Simulation summary

HSE06 gives Ge2SiO6 in Ibam, orthorhombic a unit cell volume of 558.0 Å³ and a number of atoms in the cell of 36.

r2SCAN gives Ca3Ru2O7 in P2/c a unit-cell volume of 291.4 Å³, a number of atoms in the cell of 24 and a volume per atom of 12.14 Å³.

PBEsol predicts that ScTi2Ru3 in P4/mmm has a unit cell volume of 88.20 Å³ and a number of formula units Z of 1.

r²SCAN+SOC predicts that Nb4C3N in Cmmm, orthorhombic has a unit cell volume (Z = 2) of 178.8 Å³.

PBEsol predicts that Ga2NbTiAs2 in P4mm, tetragonal has a conventional cell volume of 98.94 Å³ and a number of atoms in the cell of 6.

PBEsol predicts that Pd2CaAs2 in I4/mmm, tetragonal has a unit cell volume of 185.8 Å³, a number of formula units Z of 2 and a volume per atom of 18.58 Å³.

r2SCAN gives NaCl-type ZnSe a unit cell volume (Z = 4) of 150.2 Å³.

r²SCAN+rVV10 gives Cs2GeO3 in Cmcm, orthorhombic a conventional cell volume (24 atoms) of 522.5 Å³ and a volume per atom of 21.77 Å³.

HSE06 predicts that Cd3Mg2Se2Te3 in Imm2, orthorhombic has a volume of the conventional unit cell of 638.8 Å³ and a number of formula units Z of 2.

PET-OMat-S (machine-learned potential) gives MgLiAs in F-43m, cubic a volume of the conventional unit cell of 239.1 Å³, a number of formula units Z of 4 and a volume per atom of 19.92 Å³.

revTPSS predicts that Al12W in Im-3, cubic has a unit cell volume of 426.8 Å³ and a number of atoms in the cell of 26.

r2SCAN gives BeZnO2 in P41212, tetragonal a unit cell volume (Z = 4) of 149.3 Å³.

PBE+D3(BJ) predicts that PtTaSe4 in C2/m, monoclinic has a unit-cell volume (Z = 2) of 260.2 Å³.

PBEsol predicts that TiAuIn2 in P4/mmm has a volume of the unit cell (4 atoms) of 74.84 Å³.

WC predicts that Rb2SiF2Cl4 in C2/m, monoclinic has a conventional cell volume of 437.7 Å³, a number of atoms in the cell of 18 and a volume per atom of 24.32 Å³.

r2SCAN predicts that ordered Hf2.5Zr0.5Co in Cm, monoclinic has a cell volume (16 atoms) of 307.3 Å³.

PBEsol predicts that Co5Fe in P-62m, hexagonal has a volume of the conventional unit cell (6 atoms) of 63.05 Å³.

MACE-MPA-0 (machine-learned potential) predicts that AlB2-type YB2 in P6/mmm has a cell volume (3 atoms) of 35.84 Å³.

r2SCAN gives HfMgN2 in I41/amd, tetragonal a unit cell volume (Z = 4) of 178.4 Å³.

AM05 predicts that ScY2N3 in Immm, orthorhombic has a volume of the conventional unit cell (12 atoms) of 160.3 Å³.

HSE06 gives Cd5Se3Te2 in Imm2, orthorhombic a unit cell volume of 628.0 Å³, a number of formula units Z of 2 and a volume per atom of 31.40 Å³.

r2SCAN gives AuSrO2 in P4/mmm, tetragonal a unit cell volume of 60.68 Å³ and a number of formula units Z of 1.

vdW-DF-cx gives InNa5S4 in P21/m, monoclinic a unit cell volume of 471.9 Å³, a number of formula units Z of 2 and a volume per atom of 23.60 Å³.

r²SCANh predicts that scheelite-type ScVO4 in I41/a has a unit cell volume of 248.1 Å³ and a number of formula units Z of 4.